Simulation summary

Within r2SCAN, the (010) surface of CoC4N6 (Pnnm) (N-terminated, with 2 C beneath) is found to have a μ_loc (topmost Co atoms) of 2.51 μB.